First-principles data

At the PBEsol level, η-Ti3N2 (external pressure of 20 GPa) shows a frequency of the lowest Γ-point optical mode (negative values denote imaginary frequencies) of 143.9 1/cm. According to PBEsol, TlHF2 in R-3m (+1% [0001] uniaxial strain) has a frequency of the lowest Γ-point optical mode (negative values denote imaginary frequencies) of 75.16 1/cm, an ε∞ (isotropic average) of 2.468, a long-wavelength index of refraction (isotropic average) of 1.571 and a birefringence Δn (ne − no) of -0.032. According to PBEsol, GeSi4C in Imm2 (fixed SnSi4C cell) has a frequency of the lowest Γ-point optical mode (negative values denote imaginary frequencies) of 118.9 1/cm. According to r2SCAN, Sr2AgAuPd2Si4 in C222 has a frequency of the lowest Γ-point optical mode (negative values denote imaginary frequencies) of 60.12 1/cm. At the r2SCAN level, KLiPdCl6 in P312 (-0.8% biaxial strain in the (11-20) plane) shows a frequency of the lowest Γ-point optical mode (negative values denote imaginary frequencies) of 45.43 1/cm, an ε∞ (isotropic average) of 3.338 and a long-wavelength index of refraction (isotropic average) of 1.827. According to PBEsol, SrZnAgSn2 in I-4m2 has a frequency of the lowest Γ-point optical mode (negative values denote imaginary frequencies) of -30.01 1/cm. According to r2SCAN, MoP2 (molybdenum diphosphide) in C2/m (external pressure of 3 GPa) has a frequency of the lowest Γ-point optical mode (negative values denote imaginary frequencies) of 189.8 1/cm. According to HSE06, TaTiSiC3 in P3m1 has a frequency of the lowest Γ-point optical mode (negative values denote imaginary frequencies) of 107.8 1/cm. At the GFN1-xTB (tight binding) level, B5N4Sb in Imm2 shows a frequency of the lowest Γ-point optical mode (negative values denote imaginary frequencies) of -610.3 1/cm. According to PBEsol, Au2ZnSnTe4 in I-4 (on the lattice of Au2ZnGeTe4) has a frequency of the lowest Γ-point optical mode (negative values denote imaginary frequencies) of 15.63 1/cm. According to rev-vdW-DF2, 3R-tantalum disulfide (+2% (0001) biaxial strain) has a frequency of the lowest Γ-point optical mode (negative values denote imaginary frequencies) of 216.1 1/cm. At the PBEsol level, LaZr2Ir2 in I4/mmm (external pressure of 2 GPa) shows a frequency of the lowest Γ-point optical mode (negative values denote imaginary frequencies) of 78.93 1/cm. According to r2SCAN, Ba2SH2 in I4/mmm has a frequency of the lowest Γ-point optical mode (negative values denote imaginary frequencies) of 69.26 1/cm. At the PBEsol level, CsNbO3 (cesium niobate) in P4mm shows a frequency of the lowest Γ-point optical mode (negative values denote imaginary frequencies) of 87.87 1/cm, an ε∞ (isotropic average) of 4.304, a long-wavelength index of refraction (isotropic average) of 2.075 and a birefringence Δn (ne − no) of -0.290. According to r2SCAN, TiTa3Si2 in Fmm2 (+1% (001) biaxial strain) has a frequency of the lowest Γ-point optical mode (negative values denote imaginary frequencies) of 111.6 1/cm. According to PET-OMAD-S (machine-learned potential), BeAg2HfTe3Se in P1 has a frequency of the lowest Γ-point optical mode (negative values denote imaginary frequencies) of 26.85 1/cm. According to PBEsol, Ba3Mg2Cu2P4 in P-3m1 has a frequency of the lowest Γ-point optical mode (negative values denote imaginary frequencies) of 52.38 1/cm. At the PBEsol level, Sc4InN5 in Immm shows a frequency of the lowest Γ-point optical mode (negative values denote imaginary frequencies) of 117.7 1/cm. At the HSE06 level, SrNiF6 in R-3m (external pressure of 16 GPa) shows a frequency of the lowest Γ-point optical mode (negative values denote imaginary frequencies) of -104.1 1/cm. According to PBEsol, Ga2Al4N3As3 in Cm (+0.8% [100] uniaxial strain) has a frequency of the lowest Γ-point optical mode (negative values denote imaginary frequencies) of 47.34 1/cm. According to PBEsol, YLuO3 in Pnma has a frequency of the lowest Γ-point optical mode (negative values denote imaginary frequencies) of -53.68 1/cm, an ε∞ (isotropic average) of 4.528 and a long-wavelength index of refraction (isotropic average) of 2.128. According to SevenNet-0 (machine-learned potential), RuIrCuAl3 in P2/m has a frequency of the lowest Γ-point optical mode (negative values denote imaginary frequencies) of 69.17 1/cm. According to MACE-MPA-0 (machine-learned potential), MnHfO3 in R-3 (on the lattice of MnPtO3) has a frequency of the lowest Γ-point optical mode (negative values denote imaginary frequencies) of 118.3 1/cm. At the PBEsol level, BaAu2BAs in I4mm shows a frequency of the lowest Γ-point optical mode (negative values denote imaginary frequencies) of 29.59 1/cm. At the B3LYP+SOC level, Ba3Al2MoO9 in P-3m1 (external pressure of 2 GPa) shows a frequency of the lowest Γ-point optical mode (negative values denote imaginary frequencies) of -66.57 1/cm. According to PET-OMat-S (machine-learned potential), AgZnIn2 in Amm2 has a frequency of the lowest Γ-point optical mode (negative values denote imaginary frequencies) of 59.09 1/cm. At the MACE-MPA-0 (machine-learned potential) level, ordered ZnS0.5Se0.5 in P-4m2 (external pressure of 3 GPa) shows a frequency of the lowest Γ-point optical mode (negative values denote imaginary frequencies) of 57.76 1/cm. According to r2SCAN, Li2Cu in I4/mmm (on the lattice of Ag2Cu) has a frequency of the lowest Γ-point optical mode (negative values denote imaginary frequencies) of 246.8 1/cm. According to MACE-MPA-0 (machine-learned potential), Au2SnCuIn2 in C2 has a frequency of the lowest Γ-point optical mode (negative values denote imaginary frequencies) of 28.40 1/cm. At the MEAM (force field) level, CoMn in R-3m shows a frequency of the lowest Γ-point optical mode (negative values denote imaginary frequencies) of 77.21 1/cm. At the MACE-MPA-0 (machine-learned potential) level, V2NbMo in P4/mmm (on the lattice of V2NbFe) shows a frequency of the lowest Γ-point optical mode (negative values denote imaginary frequencies) of 141.3 1/cm. At the GFN1-xTB (tight binding) level, ordered Si0.5Ge0.5 in R-3m (+3% (11-20) biaxial strain) shows a frequency of the lowest Γ-point optical mode (negative values denote imaginary frequencies) of 50.57 1/cm.